{"compound": "SrCuScTe3", "space_group": "Cmcm", "method": "r2SCAN", "unit cell volume (Z = 4) [Å³]": 673.4, "volume per atom [Å³]": 28.06}
{"compound": "Ca5Tc6O24 (calcium technetium oxide)", "space_group": "C2", "method": "HSE06", "unit cell volume [Å³]": 961.1, "number of atoms in the cell": 70, "volume per atom [Å³]": 13.73}